Calculated properties

With r2SCAN, we obtain for HfZr4Fe5 (P4/mmm) a Fermi-level DOS projected onto Hf 5d orbitals (per eV per Hf atom) of 0.26, a Fermi-level DOS projected onto Zr 4d orbitals (per eV per Zr atom) of 0.29 and a Fermi-level DOS projected onto Fe 3d orbitals (per eV per Fe atom) of 0.39.

With r2SCAN, we obtain for Dy4FeGa12 (Im-3m) a Fermi-level DOS projected onto Dy 5d orbitals (per eV per Dy atom) of 0.24, a Fermi-level DOS projected onto Fe 3d orbitals (per eV per Fe atom) of 0.77, a Fermi-level DOS projected onto Ga 4s orbitals (per eV per Ga atom) of 0.052 and a Fermi-level DOS projected onto Ga 4p orbitals (per eV per Ga atom) of 0.14.

Calculations on MnFe5Ge3 (P-31m) with r2SCAN yield a Fermi-level DOS projected onto Mn 3d orbitals (per eV per Mn atom) of 0.50, a Fermi-level DOS projected onto Fe 3d orbitals (per eV per Fe atom) of 0.77, a Fermi-level DOS projected onto Ge 4s orbitals (per eV per Ge atom) of 0.042 and a Fermi-level DOS projected onto Ge 4p orbitals (per eV per Ge atom) of 0.18.

Calculations on Mn2CuAl (P4mm) with r2SCAN yield a Fermi-level DOS projected onto Mn 3d orbitals (per eV per Mn atom) of 0.50, a Fermi-level DOS projected onto Cu 3d orbitals (per eV per Cu atom) of 0.068 and a Fermi-level DOS projected onto Al 3p orbitals (per eV per Al atom) of 0.19.

Calculations on Ti2Rh5ZnB2 (P4/mbm) with r2SCAN yield a Fermi-level DOS projected onto Ti 3d orbitals (per eV per Ti atom) of 0.48, a Fermi-level DOS projected onto Rh 4d orbitals (per eV per Rh atom) of 0.23, a Fermi-level DOS projected onto Zn 3d orbitals (per eV per Zn atom) of 0.004 and a Fermi-level DOS projected onto B 2p orbitals (per eV per B atom) of 0.074.

With r2SCAN, we obtain for Hf2TcIr (Fm-3m) a Fermi-level DOS projected onto Hf 5d orbitals (per eV per Hf atom) of 0.13, a Fermi-level DOS projected onto Tc 4d orbitals (per eV per Tc atom) of 0.11 and a Fermi-level DOS projected onto Ir 5d orbitals (per eV per Ir atom) of 0.051.

With r2SCAN, we obtain for Ta3Si2 (P4/mbm) a Fermi-level DOS projected onto Ta 5d orbitals (per eV per Ta atom) of 0.80 and a Fermi-level DOS projected onto Si 3p orbitals (per eV per Si atom) of 0.12.

Calculations on LaNi2Zn3 (P6/mmm) with r2SCAN yield a Fermi-level DOS projected onto La 5d orbitals (per eV per La atom) of 1.27, a Fermi-level DOS projected onto La 4f orbitals (per eV per La atom) of 0.092, a Fermi-level DOS projected onto Ni 3d orbitals (per eV per Ni atom) of 0.65 and a Fermi-level DOS projected onto Zn 3d orbitals (per eV per Zn atom) of 0.015.

Calculations on Ba3ZnSi3 (Imm2) with r2SCAN yield a Fermi-level DOS projected onto Ba 5d orbitals (per eV per Ba atom) of 0.31, a Fermi-level DOS projected onto Zn 3d orbitals (per eV per Zn atom) of 0.002 and a Fermi-level DOS projected onto Si 3p orbitals (per eV per Si atom) of 0.088.

Calculations on Hf8C4N (R-3m) with r2SCAN yield a Fermi-level DOS projected onto Hf 5d orbitals (per eV per Hf atom) of 0.48, a Fermi-level DOS projected onto C 2p orbitals (per eV per C atom) of 0.070 and a Fermi-level DOS projected onto N 2p orbitals (per eV per N atom) of 0.041.

Calculations on FeCo2Al4 (I4/mmm) with r2SCAN yield a Fermi-level DOS projected onto Fe 3d orbitals (per eV per Fe atom) of 0.24, a Fermi-level DOS projected onto Co 3d orbitals (per eV per Co atom) of 0.35 and a Fermi-level DOS projected onto Al 3p orbitals (per eV per Al atom) of 0.10.

Calculations on FeRu2O6 (P42/mnm) with r2SCAN+U yield a Fermi-level DOS projected onto Fe 3d orbitals (per eV per Fe atom) of 0.087, a Fermi-level DOS projected onto Ru 4d orbitals (per eV per Ru atom) of 0.54 and a Fermi-level DOS projected onto O 2p orbitals (per eV per O atom) of 0.095.

Calculations on Ca2Au6Al3 (R-3c) with r2SCAN yield a Fermi-level DOS projected onto Ca 3d orbitals (per eV per Ca atom) of 0.33, a Fermi-level DOS projected onto Au 5d orbitals (per eV per Au atom) of 0.079 and a Fermi-level DOS projected onto Al 3p orbitals (per eV per Al atom) of 0.55.

With r2SCAN, we obtain for KLiFe2P2 (P4mm) a Fermi-level DOS projected onto Fe 3d orbitals (per eV per Fe atom) of 0.14 and a Fermi-level DOS projected onto P 3p orbitals (per eV per P atom) of 0.055.

With r2SCAN, we obtain for HfTa2Ga (Cmcm) a Fermi-level DOS projected onto Hf 5d orbitals (per eV per Hf atom) of 1.09, a Fermi-level DOS projected onto Ta 5d orbitals (per eV per Ta atom) of 0.82, a Fermi-level DOS projected onto Ga 4s orbitals (per eV per Ga atom) of 0.017 and a Fermi-level DOS projected onto Ga 4p orbitals (per eV per Ga atom) of 0.25.

With r2SCAN, we obtain for CuAg3In (P-1) a Fermi-level DOS projected onto Cu 3d orbitals (per eV per Cu atom) of 0.077, a Fermi-level DOS projected onto Ag 4d orbitals (per eV per Ag atom) of 0.043, a Fermi-level DOS projected onto In 5s orbitals (per eV per In atom) of 0.082 and a Fermi-level DOS projected onto In 5p orbitals (per eV per In atom) of 0.46.